MgSn5 intermetallic (space group R32, No. 155) by r2SCAN meta-GGA -> resistivity times mean free path, ρλ (along c) 10.73 10⁻¹⁶ Ω m²
In3P2As (space group P-3m1, No. 164), +1% uniaxial deformation along [0001] by GGA-PBEsol -> resistivity times mean free path, ρλ (along c) 10.71 10⁻¹⁶ Ω m², energy relative to the unstrained cell 0.544 meV/atom, uniaxial stress, positive in tension 0.713 GPa
YAgAs (space group P63/mmc) by r2SCAN meta-GGA -> resistivity times mean free path, ρλ (along c) 11.24 10⁻¹⁶ Ω m²
Au5Cu (space group P-3m1) by r2SCAN meta-GGA -> resistivity times mean free path, ρλ (along c) 10.19 10⁻¹⁶ Ω m²